First-principles data

Crystal & Space group & Method & Remark & net magnetic moment μ [Bohr magnetons per atom] \\
\hline
cubic PdCo3H & #221 & PBE & - & 1.0 \\
Sr2Pd2Tl & Immm & r²SCAN & - & 0.1 \\
tetragonal AlBaLiAs2 & #119 & r²SCAN & - & 0.0 \\
hexagonal SrF2 & #189 & r2SCAN+rVV10 & - & 0.0 \\
AlSbO4 & Cmmm & PBE & - & 0.0 \\
PrCo2As2 & I4/mmm & r²SCAN & 4f moments left out; the magnetic order is undecided & 0.4 \\
orthorhombic TaOF3 & #63 & r2SCAN+rVV10 & - & 0.0 \\
tetragonal Al3FeSi2 & #121 & r²SCAN & - & 0.0 \\
cubic Fe4TaMg & #216 & r²SCAN & - & 1.2 \\
hexagonal MgScB & #194 & r²SCAN & - & 0.1 \\
Ca2Pd2H & P4/mmm & r²SCAN & - & 0.0 \\
beta-ZrNBr & - & HSE06+D3 & - & 0.0 \\
monoclinic Ni3ZnNa2O8 & #12 & r2SCAN+U & - & 0.0 \\
Li3Fe2O5 & Cc & r2SCAN+U & - & 0.1 \\
trigonal FeCuF6 & #163 & r2SCAN+U & - & 0.4 \\
rhombohedral In5Cd2Rh4Li9 & #160 & r2SCAN+rVV10 & - & 0.0 \\